- Li8TaNb7O24 (R3), W_Ta: DD-RSH-CAM zero-phonon line (ZPL) for hole capture at q = 0 4.66 eV, lattice relaxation energy for hole capture by the 0 charge state 1.16 eV, ⟨ħω⟩ (h⁺ capture, initial q = 0) 90 meV, Huang–Rhys factor S (lower bound, hole capture, q = 0) 12.9, classical energy barrier for hole capture by multiphonon emission at charge 0 2.63 eV, peak photon energy emitted if hole capture by the 0 charge state is radiative 3.50 eV